First-principles data

amorphous Hf0.52Zr0.39La0.09O1.96
functional: r²SCAN+rVV10
remark: a learned potential made the glass
average Born dynamical charge of hafnium: 5.01 e
average Born dynamical charge of lanthanum: 4.36 e
average Born dynamical charge of oxygen: -2.53 e
average Born dynamical charge of zirconium: 5.05 e